Calculated properties

hexagonal FeRu5B12 in No. 189 was studied in DFT (PBEsol) (remark: the magnetic order is undecided), where its magnetic moment equals 0.25 μB per formula unit.